Computed values

According to DFT-r2SCAN, Tc6NdSi2 (I4/mmm, No. 139) has a unit cell volume of 289.6 Å³, a number of formula units Z of 2 and a volume per atom of 16.09 Å³. According to DFT (LDA), Nowotny–Juza lithium zinc nitride has a unit-cell volume (12 atoms) of 110.7 Å³. According to DFT-r2SCAN, palladium (I4/mmm, No. 139) has a unit cell volume of 30.08 Å³, a number of atoms in the cell of 2 and a volume per atom of 15.04 Å³. At the PET-OMAD-S (machine-learned potential) level, Cu2HgBrCl2I (P1) shows a unit cell volume (Z = 1) of 185.1 Å³ and a volume per atom of 26.44 Å³. At the DFT-PBEsol level, Heusler AlPd2Sc shows a unit-cell volume (Z = 4) of 250.8 Å³ and a volume per atom of 15.68 Å³. At the DFT-r2SCAN level, Na2SiP2O8 (P-3, No. 147) shows a unit cell volume (Z = 1) of 152.6 Å³ and a volume per atom of 11.74 Å³. According to MACE-MPA-0 (machine-learned potential), K6CTe (P-6m2, No. 187) has a cell volume (Z = 1) of 325.0 Å³. According to rev-vdW-DF2, antimony monoiodide (C2/m, No. 12) has a unit cell volume of 611.2 Å³ and a number of formula units Z of 8.